Computed values

With MACE-MPA-0 (machine-learned potential), we obtain for LaNiZn (P-62m) a conventional cell volume (Z = 3) of 180.1 Å³. Calculations on PdPtAuAl (P4mm) with r2SCAN yield a volume of the conventional unit cell of 60.84 Å³ and a number of formula units Z of 1. Calculations on Ga3W2Mo2Se11 (C2) with r2SCAN+rVV10 yield a unit cell volume of 1626 Å³, a number of atoms in the cell of 72 and a volume per atom of 22.59 Å³. Calculations on Ca2MgGe2 (P4/mbm) with r2SCAN yield a cell volume V (Z = 2) of 240.4 Å³ and a volume per atom of 24.04 Å³.